First-principles data

Q: What does r2SCAN meta-GGA give for O5SnZr2 (space group P-1, #2)?
A: The ρ is 5.91 g/cm^3 and the cohesion energy is 6.71 eV per atom.

Q: What does r2SCAN meta-GGA give for B4WY (space group Pbam, #55) (at T = 300 K)?
A: The lattice contribution to the thermal conductivity is 41 W/(m K), the phonon thermal conductivity of the isotopically pure crystal is 44 W/(m K), the lattice thermal conductivity of a polycrystal with 100 nm grains is 13 W/(m K), the lattice thermal diffusivity (D_lat) is 16 mm²/s, the volumetric heat capacity at constant volume is 2.56 MJ/(m³ K) and the anharmonic linewidth/frequency (heat-capacity-weighted, %) is 0.37.

Task: estimate the r2SCAN+U result for CrO5Sb (space group C2/c, #15).
Answer: splitting between the top valence band and the next same-spin band 0.00 eV

Task: estimate the r2SCAN+rVV10 result for At2OPa (space group R3m, #160).
Answer: mh (∥ ab) 0.33 m_e

Task: estimate the r2SCAN meta-GGA result for O7SbScY2 (space group Imma, #74).
Answer: average volume per atom 13 Å^3/atom

Q: What does r2SCAN meta-GGA give for GaS8Zr5 (space group C2/m, #12)?
A: The n(Ga 4s) per atom summed over filled states is 1.9, the barycentre of the filled part of the Ga 4s band referenced to the Fermi energy is -5.51 eV, the n(Ga 4p) per atom summed over filled states is 0.8, the n(Zr 4d) per atom summed over filled states is 2.9, the n(S 3p) per atom summed over filled states is 4.6 and the barycentre of the filled part of the S 3p band referenced to the Fermi energy is -4.25 eV.

Task: estimate the r2SCAN+rVV10 result for hexagonal Co (0001) on top of hexagonal Sr (0001).
Answer: separation work 2.30 J/m^2, minimum atom–atom distance between film and substrate 2.98 Å and ΔΦ (Co relative to Sr) 2.28 eV

Task: estimate the optPBE-vdW result for the AlCuHfRh (1 1 0) surface (space group F-43m, #216) (t_film = 4.4 Å).
Answer: electron work function 4.1 eV

Q: What does r2SCAN+rVV10 shifted to the HSE06 gap give for Pb5Se6Sn (space group C2/m, #12)?
A: The refractive index (589 nm, 32° from c) is 5.29, the refractive index along the b axis at 589 nm is 5.43 and the refractive index for 589 nm light polarised at an angle of 51° to the a-axis is 5.46.

Task: estimate the r2SCAN meta-GGA result for HfZr2AgN (space group P4/mmm).
Answer: electronic DOS at the Fermi energy 0.46 per eV per atom

Task: estimate the r2SCAN meta-GGA result for AcB6 (space group Cmmm).
Answer: modulus of rigidity 48 GPa and elastic modulus 125 GPa

Q: What does r2SCAN+rVV10 give for Ag2I2Cl5 (space group C2/m)?
A: The Fermi-level DOS including spin-orbit effects is 0.40 per eV per atom.

Q: What does r2SCAN meta-GGA give for Al4Ca3Cu4 (space group I-43m, #217)?
A: The ε2 at 3 eV excluding the intraband (Drude) term is 8.0 and the ε2 at 5 eV excluding the intraband (Drude) term is 4.5.

Q: What does r2SCAN meta-GGA give for the Au3BaGa4 (1 0 2) surface (space group P4/mmm, #123)?
A: The E_surf is 0.8 J/m^2.

Task: estimate the MACE-MPA-0 (machine-learned potential) result for CoPtW2 (space group I4/mmm, #139).
Answer: incompressibility 302 GPa

Task: estimate the r2SCAN meta-GGA result for AgFSeSr (space group P4/nmm, #129).
Answer: hull distance 0.0 meV/atom, cohesion energy 4.28 eV per atom and ρ 6.04 g/cm^3